First-principles data

With PBE, we obtain for rhombohedral Ga2PSb in R-3m a unit cell volume (hexagonal axes) of 248.4 Å³, a number of formula units Z of 3 and a volume per atom of 20.70 Å³. With r2SCAN, we obtain for orthorhombic Mn4Fe2Si5Ge in Imm2 a unit cell volume of 330.1 Å³ and a number of formula units Z of 2. Calculations on triclinic Cu2TeI2Br4 in P-1 with PET-OMat-S+D3(BJ) (machine-learned potential) yield a volume of the unit cell (Z = 1) of 267.5 Å³. Calculations on galena (PbS) in Fm-3m with PBE yield a conventional cell volume (8 atoms) of 216.0 Å³ and a volume per atom of 27.00 Å³. With PET-OMAD-S (machine-learned potential), we obtain for cubic V in Fm-3m a unit-cell volume of 53.52 Å³ and a number of atoms in the cell of 4. Calculations on monoclinic ordered Mg0.375Cd0.125Zn0.5O in Pm with MACE-MPA-0+D3(BJ) (machine-learned potential) yield a volume of the conventional unit cell of 200.1 Å³, a number of atoms in the cell of 16 and a volume per atom of 12.50 Å³. Calculations on tetragonal Ba2PdGa7 intermetallic in P-4m2 with r2SCAN yield a unit cell volume of 220.8 Å³, a number of formula units Z of 1 and a volume per atom of 22.08 Å³. With r2SCAN+D3(BJ), we obtain for trigonal MoSeTe in P-3m1 a volume of the conventional unit cell (6 atoms) of 137.2 Å³ and a volume per atom of 22.87 Å³. With PBEsol, we obtain for tetragonal La2Ni4GaSi3 (lanthanum nickel gallium silicide) in P-4m2 a unit cell volume (Z = 1) of 159.7 Å³ and a volume per atom of 15.97 Å³. With r2SCAN, we obtain for tetragonal Sr2La2MgRuO8 in P4/mmm a unit cell volume (14 atoms) of 189.7 Å³ and a volume per atom of 13.55 Å³. With r2SCAN, we obtain for rhombohedral Hf4O2N3 in R-3m a cell volume V (hexagonal axes, 27 atoms) of 322.4 Å³. Calculations on Fe6NiGe in P4/mmm with PET-OMat-S (machine-learned potential) (remark: doubtful: it relaxed to a cell whose proportions differ from the given one's by over 8%) yield a cell volume of 93.48 Å³ and a number of atoms in the cell of 8.